DFT results

[DFT (r2SCAN)] Mn6FeCo3 (space group P4/nmm, tetragonal): volume = 12.6 Å³/atom
[PBE with spin-orbit coupling, by independent particles and with the shift to HSE06's gap, at 589 nm] YBi2O4Cl (space group P4/mmm, tetragonal), gap: HSE06, wavelength: 589, thickness: 500: refractive index at 589 nm, if that lies below the direct gap with spin-orbit coupling = 2.43, birefringence at 589 nm, if that lies below the direct gap with spin-orbit coupling = 0.132
[DFT (r2SCAN)] CaZrGeO5 (space group P-1, triclinic): magnetic moment = 0.00 μB/atom
[DFT (r2SCAN)] In3GaPSb3 (space group Pmm2): highest zone-centre vibration of the computed cell = 304.7 cm⁻¹